Computed values

Sc₆Ni₅Ge (space group Cmmm, orthorhombic)
functional: r2SCAN meta-GGA
Bader partial charge averaged over Sc sites: 1.49 e
Bader partial charge averaged over Ni sites: -1.46 e
Bader partial charge averaged over Ge sites: -1.63 e

Ca₂RhH₅ (space group I4mm, tetragonal)
functional: r2SCAN meta-GGA
Bader partial charge averaged over Ca sites: 1.48 e
Bader partial charge averaged over Rh sites: -0.61 e
Bader partial charge averaged over H sites: -0.47 e

ThRu₄B₄ (space group I4₁/acd, tetragonal)
functional: r2SCAN meta-GGA
Bader partial charge averaged over Th sites: 1.93 e
Bader partial charge averaged over Ru sites: -0.21 e
Bader partial charge averaged over B sites: -0.28 e

SrIrCu (space group Imma, orthorhombic)
functional: r2SCAN meta-GGA
Bader partial charge averaged over Sr sites: 1.28 e
Bader partial charge averaged over Ir sites: -1.08 e
Bader partial charge averaged over Cu sites: -0.20 e

CaPd₄As₂ (space group P4₂/mnm, tetragonal)
functional: r2SCAN meta-GGA
Bader partial charge averaged over Ca sites: 1.45 e
Bader partial charge averaged over Pd sites: -0.23 e
Bader partial charge averaged over As sites: -0.27 e

Ca₄GeBi (space group C2/c, monoclinic)
functional: r2SCAN meta-GGA
Bader partial charge averaged over Ca sites: 1.16 e
Bader partial charge averaged over Ge sites: -2.32 e
Bader partial charge averaged over Bi sites: -2.30 e

MgSi2B12 (space group Pnma)
functional: r2SCAN meta-GGA
Bader partial charge averaged over Mg sites: 1.69 e
Bader partial charge averaged over Si sites: 1.99 e
Bader partial charge averaged over B sites: -0.47 e

Rb₂AgMnS₄ (space group Fddd, orthorhombic)
functional: r2SCAN+rVV10
Bader partial charge averaged over Rb sites: 0.84 e
Bader partial charge averaged over Ag sites: 0.35 e
Bader partial charge averaged over Mn sites: 1.16 e
Bader partial charge averaged over S sites: -0.80 e

Eu₃Co₂In₁₅ (space group P4/mbm, tetragonal)
functional: r2SCAN meta-GGA
Bader partial charge averaged over Eu sites: 1.22 e
Bader partial charge averaged over Co sites: -0.53 e
Bader partial charge averaged over In sites: -0.17 e

ZrNi₉Zn₂ (space group R3̄m, rhombohedral)
functional: r2SCAN meta-GGA
Bader partial charge averaged over Zr sites: 1.77 e
Bader partial charge averaged over Ni sites: -0.29 e
Bader partial charge averaged over Zn sites: 0.40 e

Y3Rh7As4 (space group C2/m)
functional: r2SCAN meta-GGA
Bader partial charge averaged over Y sites: 1.75 e
Bader partial charge averaged over Rh sites: -0.52 e
Bader partial charge averaged over As sites: -0.41 e

Ba₅PbS₆ (space group C2/m, monoclinic)
functional: r2SCAN+rVV10
Bader partial charge averaged over Ba sites: 1.46 e
Bader partial charge averaged over Pb sites: 1.04 e
Bader partial charge averaged over S sites: -1.39 e

Fr₄K₂BiSb (space group P6̄m2, hexagonal)
functional: r2SCAN+rVV10
Bader partial charge averaged over Fr sites: 0.59 e
Bader partial charge averaged over K sites: 0.71 e
Bader partial charge averaged over Bi sites: -1.86 e
Bader partial charge averaged over Sb sites: -1.91 e

CsUCl5 (space group C2/c)
functional: r2SCAN+U
Bader partial charge averaged over Cs sites: 0.90 e
Bader partial charge averaged over U sites: 2.42 e
Bader partial charge averaged over Cl sites: -0.66 e

Hf₇S₁₂ (space group P1̄, triclinic)
functional: r2SCAN meta-GGA
Bader partial charge averaged over Hf sites: 2.09 e
Bader partial charge averaged over S sites: -1.22 e

TaCoIrZn (space group F4̄3m, cubic)
functional: r2SCAN meta-GGA
Bader partial charge averaged over Ta sites: 1.45 e
Bader partial charge averaged over Co sites: -0.16 e
Bader partial charge averaged over Ir sites: -1.61 e
Bader partial charge averaged over Zn sites: 0.32 e

La₂Al₃ (space group Fdd2, orthorhombic)
functional: r2SCAN meta-GGA
Bader partial charge averaged over La sites: 1.17 e
Bader partial charge averaged over Al sites: -0.78 e

CsEuSiS4 (space group P212121)
functional: r2SCAN+rVV10
Bader partial charge averaged over Cs sites: 0.84 e
Bader partial charge averaged over Eu sites: 1.80 e
Bader partial charge averaged over Si sites: 2.71 e
Bader partial charge averaged over S sites: -1.34 e

Mg₆RhGa₂ (space group P6̄2m, hexagonal)
functional: r2SCAN meta-GGA
Bader partial charge averaged over Mg sites: 1.46 e
Bader partial charge averaged over Rh sites: -3.94 e
Bader partial charge averaged over Ga sites: -2.41 e

C₁₀H₁₀O₄ (space group P1̄, triclinic)
functional: r2SCAN+rVV10
Bader partial charge averaged over C sites: 0.27 e
Bader partial charge averaged over H sites: 0.22 e
Bader partial charge averaged over O sites: -1.24 e

CrRh₂Pd (space group P4/mmm, tetragonal)
functional: r2SCAN meta-GGA
Bader partial charge averaged over Cr sites: 0.89 e
Bader partial charge averaged over Rh sites: -0.40 e
Bader partial charge averaged over Pd sites: -0.10 e

C₃H₉N₉O (space group P2₁, monoclinic)
functional: r2SCAN+rVV10
Bader partial charge averaged over C sites: 1.81 e
Bader partial charge averaged over H sites: 0.50 e
Bader partial charge averaged over O sites: -1.27 e
Bader partial charge averaged over N sites: -0.96 e

LaYAuZn (space group P4mm)
functional: r2SCAN meta-GGA
Bader partial charge averaged over La sites: 1.27 e
Bader partial charge averaged over Y sites: 1.62 e
Bader partial charge averaged over Au sites: -1.67 e
Bader partial charge averaged over Zn sites: -1.22 e

Mo₃Cr₃Ge₂ (space group Pmm2, orthorhombic)
functional: r2SCAN meta-GGA
Bader partial charge averaged over Mo sites: 0.07 e
Bader partial charge averaged over Cr sites: 0.45 e
Bader partial charge averaged over Ge sites: -0.78 e